Within r²SCAN+rVV10, Na3AgNp2Te6 [C2/m] is found to have a formation energy of -1.0 eV per atom.
Within r²SCAN+rVV10, monoclinic TaNb2Se6 [C2/m, No. 12] is found to have a formation energy of -1.0 eV per atom.
Co5Rh [Cm] was studied in PBEsol, where its formation energy equals 0.0 eV per atom.
rhombohedral Y2Bi12RuO21(TeO3) [R3, No. 146] was studied in r2SCAN, where its formation energy equals -1.5 eV per atom.
Within r2SCAN, trigonal Na2PdTeO6 [P-31c, No. 163] is found to have a formation energy of -1.3 eV per atom.
tetragonal Ca2CdZnS4 [I-42m, No. 121] was studied in r2SCAN, where its formation energy equals -1.5 eV per atom.
YScHg [P21/m] was studied in r2SCAN, where its formation energy equals -0.4 eV per atom.
Within mBEEF, tetragonal Ca2SnPbAsP [P4mm, No. 99] (1/1 superlattice) is found to have a formation energy of -0.8 eV per atom.
cubic W3Al [Pm-3n, No. 223] was studied in r2SCAN, where its formation energy equals -0.1 eV per atom.
Within r2SCAN, TiMoSi2 [P4/mbm] is found to have a formation energy of -0.6 eV per atom.
tetragonal Ti2NbMg [P4/mmm, No. 123] was studied in r2SCAN, where its formation energy equals 0.1 eV per atom.
Within r²SCAN+rVV10, monoclinic C12H14AgN3O3S [Pc, No. 7] is found to have a formation energy of -0.2 eV per atom.
monoclinic BaCuUS4 [P2_1/m, No. 11] was studied in r2SCAN, where its formation energy equals -1.6 eV per atom.
Within vdW-DF-cx, monoclinic K2Si2O5 [Cc, No. 9] is found to have a formation energy of -2.6 eV per atom. In experiments on it, the formation enthalpy is -2508.7 kJ/mol (monoclinic, 298 K).
Within r²SCAN+rVV10, monoclinic Rb3Ho2BiS6 [C2/m, No. 12] is found to have a formation energy of -1.8 eV per atom.
Within r2SCAN, monoclinic SrMgAl4C4 [P2/m, No. 10] is found to have a formation energy of -0.2 eV per atom.
Within HSE06, tetragonal Y4Au3Zn [P4/mmm, No. 123] is found to have a formation energy of -0.8 eV per atom.
Within PBEsol, rhombohedral Pb4S2SeTe [R3m, No. 160] is found to have a formation energy of -0.5 eV per atom.
Within r2SCAN, SrLa5Al3 [P63/mcm] is found to have a formation energy of -0.3 eV per atom.
orthorhombic CsAgCO3 [Ibca, No. 73] was studied in r²SCAN+rVV10, where its formation energy equals -1.4 eV per atom.
Within AM05, hexagonal ZnMoN2 [P6_3mc, No. 186] (remark: doubtful: it includes the strain energy of another functional's geometry) is found to have a formation energy of -0.6 eV per atom.
Within r²SCAN+rVV10, trigonal CuScTe2 [P3m1, No. 156] is found to have a formation energy of -0.9 eV per atom.
orthorhombic Pb4SnS3Se2 [Imm2, No. 44] was studied in PBEsol, where its formation energy equals -0.5 eV per atom.
orthorhombic RhNiAg4 [Pmmm, No. 47] was studied in N12, where its formation energy equals 0.2 eV per atom.